Within r²SCAN+U, Cu3VO4 (I-42m) is found to have a V/N of 11.5 Å3/atom.
Ca7SnSi8Te8O48 (P312) was studied in r²SCANh, where its V/N equals 11.9 Å3/atom.